Calculated properties

Rb3Mn2AuF12 (space group Pmm2); r²SCAN+U; cell volume V 310.1 Å³; number of formula units Z 1
Cs8AuIn8Ga3 (space group R-3c); r2SCAN meta-GGA; unit cell volume (hexagonal axes) 5107 Å³; number of atoms in the cell 120; volume per atom 42.56 Å³
NaInSn (space group Pnma); r2SCAN meta-GGA; volume of the unit cell (12 atoms) 337.1 Å³; volume per atom 28.09 Å³
LiNbO2 (space group P63/mmc); PET-OMat-S (machine-learned potential); unit cell volume (8 atoms) 78.83 Å³; volume per atom 9.854 Å³
Zr2Hf2O (space group P4/mmm); BEEF-vdW; unit cell volume (5 atoms) 93.41 Å³
caesium lead chloride (CsPbCl3) (space group Pnma); PBE+D3; cell volume V (20 atoms) 704.6 Å³
LaBiH2I4 (space group C2/m); PET-OMat-S+D3(BJ) (machine-learned potential); unit cell volume 900.3 Å³; number of formula units Z 4
Hg2MgCdSTe3 (space group Pm); optB88-vdW; unit cell volume 257.6 Å³; number of formula units Z 1; volume per atom 32.20 Å³
Sn2NbTi (space group Pm); r2SCAN meta-GGA; unit cell volume (Z = 11) 892.8 Å³; volume per atom 20.29 Å³
SnSi (space group Pmma); MACE-MPA-0 (machine-learned potential); unit-cell volume 216.4 Å³; number of formula units Z 4
U3O8 (space group P-62m); r2SCAN meta-GGA; volume of the unit cell (Z = 1) 165.8 Å³
VRhNiS4 (space group Imma); r2SCAN meta-GGA; unit-cell volume 463.1 Å³; number of formula units Z 4; volume per atom 16.54 Å³
SnMnRb2S4 (space group I-42m); SevenNet-l3i5 (machine-learned potential); cell volume V (Z = 2) 451.1 Å³
cobalt(II) niobate (CoNb2O6) (space group P4_2/mnm); HSE06 hybrid DFT; volume of the conventional unit cell 204.9 Å³; number of formula units Z 2; volume per atom 11.38 Å³
bcc elemental tin (space group Im-3m); PET-MAD-S 1.6 (machine-learned potential); conventional cell volume (2 atoms) 53.29 Å³; volume per atom 26.64 Å³
LaTaO4 (space group Cmc21); DFT (PBE); volume of the conventional unit cell (Z = 4) 337.4 Å³; volume per atom 14.06 Å³